According to r2SCAN meta-GGA, A15 triniobium germanide in Pm-3n (remark: the magnetic order is undecided) has a magnetization M of 0.13 μB/atom. According to r2SCAN meta-GGA, Eu3Ga2P4 in C2/c has a magnetization M of 2.33 μB/atom. According to DFT (PBE), monoclinic KBiP2S6 in P21 has a magnetization M of 0.00 μB/atom. At the DFT (PBE) level, Li2PbO2 in P-3m1 shows a magnetization M of 0.00 μB/atom. According to r2SCAN meta-GGA, hexagonal ScMg6In3B8 in P-6m2 has a magnetization M of 0.00 μB/atom. At the r²SCAN+U level, trigonal NaCaCrF6 in P-31c (remark: the magnetic order is undecided) shows a magnetization M of 0.33 μB/atom. At the DFT (PBE) level, orthorhombic KB5C in Ima2 shows a magnetization M of 0.00 μB/atom. At the HSEsol level, cubic KCa3SiCl3 in Pm-3m shows a magnetization M of 0.00 μB/atom. At the r2SCAN meta-GGA level, Ba2CaC6O6N6 in R-3 shows a magnetization M of 0.00 μB/atom. At the HSEsol level, hexagonal LaSeCl in P63/mmc shows a magnetization M of 0.00 μB/atom. According to r2SCAN meta-GGA, orthorhombic potassium hexafluoroiodate(V) in Pmn21 has a magnetization M of 0.00 μB/atom. According to DFT (PBE), Th7Fe3 in P63mc has a magnetization M of 0.00 μB/atom. At the r2SCAN meta-GGA level, orthorhombic RbNH2SO3 in Pbca shows a magnetization M of 0.00 μB/atom. At the r²SCAN0 level, triclinic CsB2F7 in P-1 shows a magnetization M of 0.00 μB/atom. At the HSE06 hybrid DFT level, cubic CsLiF2 in Fd-3m shows a magnetization M of 0.00 μB/atom. According to DFT-LDA, trigonal Li3Zn in P-3m1 has a magnetization M of 0.00 μB/atom. According to r2SCAN meta-GGA, orthorhombic U7Si2As in Aea2 (remark: the magnetic order is undecided) has a magnetization M of 0.74 μB/atom. According to rev-vdW-DF2, rhombohedral thallous oxide in R-3m has a magnetization M of 0.00 μB/atom. At the r2SCAN meta-GGA level, tetragonal Cs4Hg2Pb9 in I4mm shows a magnetization M of 0.00 μB/atom. According to r2SCAN meta-GGA, tetragonal Cs2CeI4Cl2 in I4/mmm has a magnetization M of 0.00 μB/atom. According to r2SCAN meta-GGA, Li5Ta5W3O24 in R3 has a magnetization M of 0.00 μB/atom. At the r2SCAN meta-GGA level, cubic Os2TaGa in Fm-3m shows a magnetization M of 0.00 μB/atom. According to HSE06 hybrid DFT, cubic yttrium monoarsenide in F-43m has a magnetization M of 0.00 μB/atom. According to r²SCAN+rVV10, C3N in R-3m has a magnetization M of 0.00 μB/atom.